First-principles data

When La2B3C2 (space group P2/m) is calculated with r²SCAN, the N(EF) is 0.37 per eV per atom.

We ran GGA-PBEsol on cubic strontium nickel hydride (Sr8Ni7H24) (space group #221) and found that its net magnetization is 0.00 μB per atom.